Computed values

Q: What does GGA-PBEsol give for Cs3At2IBr3Cl3 [Cm, No. 8]?
A: The energy of formation is -1.22 eV per atom.